Simulation summary

Task: estimate the HSE result for Co3La2BaO9 in Cm.
Answer: size of the largest magnetic moment inside any cobalt atomic sphere 2.93 μ_B and size of the largest magnetic moment inside any oxygen atomic sphere 0.14 μ_B

Q: What does r²SCAN give for ScCoTe in F-43m?
A: The dE_g/dP is 10.3 meV/GPa, the computed bandgap volume deformation potential α_V is -1.25 eV, the computed V(∂E_g^dir/∂V) is -2.69 eV and the bulk modulus (K) is 121 GPa.